Computed values

BaAg2O2 (barium silver oxide) (space group I41/amd, tetragonal) by DFT-r2SCAN → energy above the ground-state hull 17 meV per atom, cohesive energy per atom 3.97 eV atom⁻¹, ρ_calc 6.90 g cm⁻³
RbLiSi2O5 (space group P21, monoclinic) by DFT-r2SCAN → Si–O nearest-neighbor distance 1.57 angstrom, Li–O nearest-neighbor distance 1.91 angstrom, Rb–O nearest-neighbor distance 2.81 angstrom
Ba2NiPt3Sn4 intermetallic (space group P-4m2, tetragonal) by DFT-r2SCAN → plasma frequency ω_p 4.01 eV, RMS Fermi velocity 5.25 ×10⁵ m/s, electrical resistivity times electron MFP 16.9 ×10⁻¹⁶ Ω m², lowest plasma frequency ω_p 2.86 eV, largest principal value of ω_p 4.47 eV, ρ_0λ along the best axis 13.1 ×10⁻¹⁶ Ω m²
Ag2HgGeS4 (space group Pc, monoclinic), Ag–Hg antisite pair, charge: 0 by DFT-r2SCAN → formation energy of a close antisite pair 0.18 eV